Computed values

We ran r2SCAN+rVV10 on monoclinic niobium diantimonide (001)/cubic thorium dioxide (111) and found that its smallest cross-interface atomic separation is 1.96 angstrom and its interface dipole barrier is 1.03 eV.
We ran r2SCAN+rVV10 on cubic yttrium dodecaboride (110)/cubic germanium telluride (110) and found that its smallest cross-interface atomic separation is 2.13 angstrom and its interface dipole barrier is -1.63 eV.
When rhombohedral PdCoO2(0001)/cubic potassium telluride (111) is calculated with r2SCAN+rVV10, the smallest cross-interface atomic separation is 2.65 angstrom and the interface dipole barrier is 3.28 eV.
When silica(001) (P4_12_12)/tetragonal Ca4P2O(001) is calculated with r2SCAN+rVV10, the smallest cross-interface atomic separation is 2.17 angstrom.
We ran r2SCAN+rVV10 on tantalum nitride (11-20) (P-62m)/hexagonal trititanium aluminide (10-10) and found that its smallest cross-interface atomic separation is 2.02 angstrom.
We ran r2SCAN+rVV10 on cubic trinickel silicide (100)/orthorhombic magnesium niobate (010), coincidence cell 2 and found that its smallest cross-interface atomic separation is 1.87 angstrom and its interface dipole barrier is 0.418 eV.
We ran r2SCAN+rVV10 on Fd-3m MgAl2O4(100) on Pm-3m SrTiO3(100), fit 2 and found that its smallest cross-interface atomic separation is 1.87 angstrom.
We ran r2SCAN+rVV10 on orthorhombic strontium bismuth tantalate (100)/cubic magnesium aluminate (100) and found that its smallest cross-interface atomic separation is 1.92 angstrom.
We ran r2SCAN+rVV10 on P42/mnm RuO2(100) on I41/a CaWO4(001) and found that its smallest cross-interface atomic separation is 1.98 angstrom and its interface dipole barrier is -0.0230 eV.
We ran r2SCAN+rVV10 on cubic sodium(100)/tetragonal PZT 50/50 (110) [perovskite (100)] and found that its smallest cross-interface atomic separation is 2.38 angstrom and its interface dipole barrier is 0.279 eV.
We ran r2SCAN+rVV10 on hexagonal cobalt(0001)/hexagonal zinc oxide (0001)A and found that its smallest cross-interface atomic separation is 1.91 angstrom and its interface dipole barrier is -0.34 eV.
When hexagonal PtSb(10-10)/tetragonal digallium pentatelluride (101) is calculated with r2SCAN+rVV10, the smallest cross-interface atomic separation is 2.64 angstrom and the interface dipole barrier is -0.143 eV.